Computed values

Crystal, Space group, Case, Theory, Remark, Result
CoZr2Si, Pmc21, -, DFT (r2SCAN), -, Zr-4d N(EF) per eV per Zr atom 0.62; Co-3d N(EF) per eV per Co atom 0.47; Si-3p N(EF) per eV per Si atom 0.12
Hf6ScLu7N14, R-3, -, DFT (r2SCAN), -, ΔEf -2.05 eV/atom
melt-quenched amorphous 56Ta2O5·30Nb2O5·14Bi2O3, -, -, r²SCAN+rVV10, a learned potential made the glass, Born effective charge averaged over Bi atoms 4.46 e; Born effective charge averaged over Nb atoms 6.07 e; Born effective charge averaged over O atoms -2.51 e; Born effective charge averaged over Ta atoms 6.18 e
PdRhCa4, C2/c, -, DFT (r2SCAN), -, average Bader volume per Ca atom 18.1 Å3; average Bader volume per Rh atom 40.3 Å3; average Bader volume per Pd atom 52.0 Å3
Ir3RhLa2P4, P-4m2, -, DFT (r2SCAN), -, bulk modulus 175 GPa
Pd2NiAl, I4/mmm, -, DFT (r2SCAN), -, imaginary part of the interband dielectric function at 0.5 eV 73; imaginary part of the interband dielectric function at 0.75 eV 48; imaginary part of the interband dielectric function at 1 eV 42; imaginary part of the interband dielectric function at 1.25 eV 39; imaginary part of the interband dielectric function at 1.5 eV 26; imaginary part of the interband dielectric function at 2 eV 19
TiAs, Fm-3m, -, DFT (r2SCAN), -, net magnetization 0.00 μB/atom
MnTi2O5, C2/c, -, r²SCAN+U, -, minimum Ti–O interatomic distance 1.82 Å; minimum Mn–O interatomic distance 2.14 Å
Ga3Y5, P4/ncc, -, DFT (r2SCAN), -, unscreened Drude plasma energy 1.66 eV; minimum unscreened plasma energy over polarizations 1.47 eV; lowest plasmon energy ħω_pl 13.34 eV; −ε′/ε″ (633 nm) 0.58; solar absorptance of an opaque sample 45 %; T_lum (film thickness 10 nm) 44 %
SnCdSe2, P4/mmm, on the lattice of PbSnSe2, DFT (r2SCAN), -, average nearest-neighbor distance ⟨dNN⟩ 3.050 Å; mean bond length between the Cd site and its 6 nearest neighbours 3.052 Å
orthorhombic ZnCu2GeS4, -, electron transport, HSE06+SOC, -, maximum power factor per unit relaxation time (PF/τ) for Seebeck magnitudes ≥ 100 μV/K at 300 K 1.9 ×10¹⁰ W/(m K² s); maximum power factor per unit relaxation time (PF/τ) for Seebeck magnitudes ≥ 100 μV/K at 600 K 19 ×10¹⁰ W/(m K² s)
matlockite-type CaHBr, -, -, r²SCAN+rVV10 and r²SCAN, -, wavenumber of the most intense infrared band 832 1/cm; band strength A of the most intense IR absorption 1957 km/mol; ΣI_IR 3031 km/mol; highest polar longitudinal optical phonon frequency 1136 1/cm
Ir6NiCo5, Immm, -, DFT (r2SCAN), -, ρλ along the worst axis 11.2 ×10⁻¹⁶ Ω m²
tetragonal CuAl2(110)/monoclinic SrBi2O4(100) interface, -, -, r²SCAN+rVV10, -, minimum atom–atom distance between film and substrate 1.82 Å; interface dipole potential 1.74 eV
enargite-type Cu3SbS4, -, electron transport, HSE06+SOC, -, thermoelectric power at 900 K and a carrier density of 1e+18 cm⁻³ -201 μV K⁻¹; thermoelectric power at 900 K and a carrier density of 1e+19 cm⁻³ -282 μV K⁻¹; thermoelectric power at 900 K and a carrier density of 1e+20 cm⁻³ -188 μV K⁻¹; thermoelectric power at 900 K and a carrier density of 1e+21 cm⁻³ -106 μV K⁻¹
C12H13BN8, P21, -, r²SCAN+rVV10, -, shear elastic modulus 7.5 GPa; Young's modulus of elasticity 19.1 GPa; transverse contraction ratio 0.28; crystallographic density Dx 1.48 g/cm3; bulk modulus 14.0 GPa; universal elastic anisotropy (AU) 1.9
AgIn5, P4/mmm, "(110) surface, 6.9 Å film", hybrid DFT (HSE06), -, WF 4.07 eV
Bi2SrLi2Na2, R-3m, -, r²SCAN+rVV10, -, bulk modulus B0 27 GPa
CrNaK2H6, Fm-3m, -, DFT (r2SCAN), -, electron occupation of the 3p subshell per potassium atom 6.0; centre of gravity of the occupied K 3p states with respect to the top of the valence band -12.56 eV; electron occupation of the 3d subshell per chromium atom 4.8; centre of gravity of the occupied Cr 3d states with respect to the top of the valence band -0.58 eV; electron occupation of the 1s subshell per hydrogen atom 1.4; centre of gravity of the occupied H 1s states with respect to the top of the valence band -1.54 eV
GaIn2TeSe2, Cm, -, SG4, -, calculated bandgap 0.47 eV
ZnCd2Te3, P3m1, +0.5% biaxial strain in the (0001) plane, Stillinger-Weber (force field), -, average volume per atom 32.1 A^3/atom
InRu5Si4, P4/mmm, -, DFT (r2SCAN), -, optical reflectivity R at 450 nm 42 %; optical reflectivity R at 550 nm 45 %; optical reflectivity R at 633 nm 43 %; optical reflectivity R at 650 nm 42 %
CrTi3Sb2P6O24, P1, -, r²SCAN+U, -, elastic constant C24 1.8 GPa; elastic constant C25 -0.6 GPa; elastic constant C26 -2.1 GPa; elastic constant C34 2.1 GPa; elastic constant C35 3.6 GPa; elastic constant C36 -1.7 GPa
ScCl2Br, C2/m, -, rVV10, -, average volume per atom 27.3 A^3/atom